Simulation summary

V₂F₅ (P1̄)
functional: r2SCAN+U
unit cell volume (14 atoms): 169.4 Å³

Hg₃Ti₆N₅ (P6₃/mmc)
functional: r2SCAN meta-GGA
unit cell volume (28 atoms): 348.9 Å³

PbP (P3̄m1)
functional: DFT-LDA
unit cell volume (Z = 2): 92.54 Å³

Sc4NS3 (Cmmm)
functional: HSE06 hybrid DFT
unit cell volume (16 atoms): 255.3 Å³

MgBi₂O₆ (P3̄1m)
functional: r2SCAN+D4
unit cell volume: 115.1 Å³
number of formula units Z: 1

Ba2GaNbO6 (Fm-3m)
functional: MACE-MPA-0+D3(BJ) (machine-learned potential)
unit cell volume: 533.3 Å³
number of atoms in the cell: 40

Au2CdSiSe4 (I-42m)
functional: HSE06 hybrid DFT
unit cell volume (16 atoms): 405.1 Å³
volume per atom: 25.32 Å³

InSbSeTe₂ (Imm2)
functional: DFT (PBE)
unit cell volume: 617.5 Å³
number of formula units Z: 4
volume per atom: 30.87 Å³